ZrMnS2 (space group P63/mmc) | r2SCAN | net moment 0.00 μB per formula unit
CoNiRuTa (space group Pmmm) | LDA | net moment 0.52 μB per formula unit
Ta2Zn2O7 (space group P-1) | r2SCAN | net moment 0.00 μB per formula unit
Pt2Au9Mn (space group P4/mmm) | r2SCAN (remark: another spin order may be lower) | net moment 4.65 μB per formula unit
thorutite (thorium titanate) | r2SCAN+rVV10 | net moment 0.00 μB per formula unit
tetragonal bismuth ferrite | WC (remark: not the ground state) | net moment 4.67 μB per formula unit
Ge2HS4Cl (space group P1) | r2SCAN+D4 | net moment 0.00 μB per formula unit
Be3Pd (space group P63/mmc) | r2SCAN | net moment 0.00 μB per formula unit
FeMn2Nb2Si (space group Cmcm) | r2SCAN | net moment 0.00 μB per formula unit
ZnHfSi2 (space group Pmma) | r2SCAN | net moment 0.00 μB per formula unit
Al4GeSiTe2 (space group P3m1) | r2SCAN+rVV10 | net moment 0.00 μB per formula unit
CsTa4Te8 (space group P-6m2) | r2SCAN+rVV10 | net moment 0.00 μB per formula unit
Rh3CeB2 (space group P6/mmm) | PBE | net moment 0.69 μB per formula unit
SnCdCs2Te4 (space group I-4) | r2SCAN | net moment 0.00 μB per formula unit
CrMo2NbN2 (space group P4mm) | PBEsol (remark: another spin order may be lower) | net moment 1.69 μB per formula unit
V4Mn3NdO12 (space group Im-3) | r2SCAN+U (remark: 4f moments left out) | net moment 20.0 μB per formula unit
SnPd2Li4Si (space group P-4m2) | r2SCAN | net moment 0.00 μB per formula unit
FeYLiF6 (space group Cc) | PBE+U (remark: another spin order may be lower) | net moment 4.00 μB per formula unit
TiIn3Hg2Cl6 (space group C2/m) | r2SCAN+U+rVV10 | net moment 1.00 μB per formula unit
VPd2Au (space group I4/mmm) | r2SCAN | net moment 0.00 μB per formula unit
RbMgBr3 (space group P63/mmc) | r2SCAN+rVV10 | net moment 0.00 μB per formula unit
Cr3BO6 (space group Pnma) | HSE06 (remark: the magnetic order is undecided) | net moment 0.00 μB per formula unit
Ir4NbHfB4 (space group P1) | r2SCAN | net moment 0.00 μB per formula unit
SrBe2As2 (space group P-3m1) | r2SCAN+rVV10 | net moment 0.00 μB per formula unit
La3ScGe3 (space group Cmce) | r2SCAN (remark: the magnetic order is undecided) | net moment 0.60 μB per formula unit
Ru19Zr5P12 (space group P-62m) | r2SCAN | net moment 0.00 μB per formula unit
Ti6Ta3Au4C6H (space group R3m) | r2SCAN | net moment 0.00 μB per formula unit
HgPd2Te (space group Fm-3m) | r2SCAN+rVV10 | net moment 0.00 μB per formula unit
LiScGeO4 (space group P4122) | r2SCAN | net moment 0.00 μB per formula unit
LiCuO2 (space group R-3m) | r2SCAN+U+rVV10 | net moment 0.00 μB per formula unit
FeTe (space group Fm-3m) | TASK (remark: not the ground state) | net moment 3.61 μB per formula unit
ZnMnAgAsTe4 (space group I-4) | BEEF-vdW (remark: another spin order may be lower) | net moment 5.00 μB per formula unit